{"compound": "ScHf2VC4", "space_group": "P2/m, #10", "system": "-1.5% biaxial strain in the (010) plane", "method": "PBEsol+DMFT", "γ_el [mJ/(mol K²)]": 3.912}
{"compound": "Ta3VN5", "space_group": "Cm", "method": "PBEsol+DMFT", "γ_el [mJ/(mol K²)]": 12.492}
{"compound": "NaMnC", "space_group": "P4/nmm, #129", "system": "double counting: fixed, bands: pbesol, kelvin: 600", "method": "PBEsol+DMFT at 600 K with a fixed double counting", "proportion of states on the magnetic ions at the poorer edge of the DMFT band gap, defined as 0 if the gap is absent or set by a broad band [%]": 0.00, "electronic heat capacity coefficient by DMFT [mJ/(mol K²)]": 29.1}
{"compound": "HfCr2", "space_group": "Fd-3m", "method": "PBEsol+DMFT", "γ_el [mJ/(mol K²)]": 4.599}
{"compound": "Ca5Al4", "space_group": "C2/m, #12", "method": "r2SCAN meta-GGA", "convex hull distance ΔE_hull [meV per atom]": 56, "cohesive energy (E_coh) [eV atom⁻¹]": 2.96, "D(E_F) [per eV per atom]": 0.61, "γ_bare [mJ/(mol K²)]": 12.96, "volumetric mass density [g/cm³]": 1.93}
{"compound": "Au", "space_group": "P-3c1", "lab value": "Au (Fm-3m): standard entropy = 47.39 J/(mol K) (298 K)", "method": "r²SCAN, harmonic", "ω_upper/ω_lower of the lowest phonon gap (r2SCAN, 1 if none)": 1, "zero-point energy (ZPE) calculated with r2SCAN [meV per atom]": 15.5, "r2SCAN vibrational entropy at 298 K [J/(mol K)]": 50.4}
{"compound": "VCrFe2", "space_group": "Cmm2", "method": "r2SCAN meta-GGA", "convex hull distance ΔE_hull [meV per atom]": 159, "cohesive energy (E_coh) [eV atom⁻¹]": 4.31, "D(E_F) [per eV per atom]": 0.71, "γ_bare [mJ/(mol K²)]": 6.72, "volumetric mass density [g/cm³]": 7.56}
{"compound": "Ti2LiSb3", "space_group": "P-4m2", "method": "PBEsol+DMFT", "γ_el [mJ/(mol K²)]": 14.898}
{"compound": "Ba4AuBi2", "space_group": "R-3m, #166", "method": "r²SCAN+rVV10", "convex hull distance ΔE_hull [meV per atom]": 62, "cohesive energy (E_coh) [eV atom⁻¹]": 3.56, "D(E_F) [per eV per atom]": 0.65, "γ_bare [mJ/(mol K²)]": 10.71, "volumetric mass density [g/cm³]": 6.73, "formation energy per atom including spin-orbit coupling [eV atom⁻¹]": -0.997}
{"compound": "SrRhBi2", "space_group": "Cmcm", "method": "r²SCAN+rVV10", "convex hull distance ΔE_hull [meV per atom]": 48, "cohesive energy (E_coh) [eV atom⁻¹]": 3.78, "D(E_F) [per eV per atom]": 0.39, "γ_bare [mJ/(mol K²)]": 3.68, "volumetric mass density [g/cm³]": 8.94, "formation energy per atom including spin-orbit coupling [eV atom⁻¹]": -0.532}
{"compound": "AuSn4 with 2/4 of the Au sublattice occupied by Ni and 5/16 of the Sn sublattice by Sb", "method": "r2SCAN meta-GGA", "remark": "it fails the test of stability", "relative volume change upon formation from the pure elements [%]": -2.85, "formation energy relative to the pure elements [eV/atom]": -0.0539, "energy relative to the lowest-energy decomposition products [eV/atom]": 0.073}
{"compound": "VZnAlGa", "space_group": "Pmm2, #25", "system": "2 + 2 superlattice", "method": "PBEsol+DMFT", "γ_el [mJ/(mol K²)]": 6.956}